Task: estimate the r²SCAN result for CaInO8P2 in C2/m, #12 (remark: metallic, and in good metals electrons carry most of the heat).
Answer: v_l 5.60 km s⁻¹, speed of sound (transverse waves) 2.99 km s⁻¹, average sound speed v_avg 3.34 km s⁻¹, characteristic Debye temperature Θ 422 K and κ_L,min 1.2 W/mK